Calculated properties

(0001)-oriented Ir2Pt surface [P-3m1], 6.7 Å film by rev-vdW-DF2 (remark: doubtful: it includes the strain energy of another functional's geometry) -> surface formation energy 2.96 J m-2
(30-31)-oriented Co3Ni surface [P63/mmc] by r²SCAN -> surface formation energy 2.60 J m-2
C16H8In2O10 [I4122], (100) surface, ending in H (out of In2H) over half a plane of H2O4, 2 O, 2 In (out of In2H) and 2 C by r²SCAN+rVV10 -> surface formation energy 0.26 J m-2
MnGaAl [Amm2], (011) surface by r²SCAN -> surface formation energy 1.50 J m-2
BaIn2Ga [Amm2], (010) surface, 7.6 Å film by HSE (remark: doubtful: it includes the strain energy of another functional's geometry) -> surface formation energy 0.49 J m-2
(110)-oriented In5Li2 surface [P4/mbm] by r²SCAN -> surface formation energy 0.49 J m-2
(11-20)-oriented Hg2Se2Te3Zn3 surface [R3m], 6.5 Å film by r²SCAN -> surface formation energy 0.28 J m-2
(100)-oriented CoMgZn12 surface [C2/m], 10.4 Å film by GGA-PBEsol -> surface formation energy 1.26 J m-2
(112)-oriented BeGeN2 surface [I-42d] by r²SCAN (remark: may be polar) -> surface formation energy 3.16 J m-2
(10-12)-oriented As2SSc3 surface [P-3m1], top layer As2SSc3, then As2SSc3 by r²SCAN -> surface formation energy 0.69 J m-2
(115)-oriented AlRe6Ti3 surface [Amm2] by GGA-PBEsol -> surface formation energy 3.13 J m-2
HfNbMn3Zn [P63mc], (10-13) surface by r²SCAN -> surface formation energy 2.15 J m-2